Calculations on monoclinic NaLiGeO3 [C2/m, #12] with DFT-HSE06 yield a computed band gap of 5.8 eV.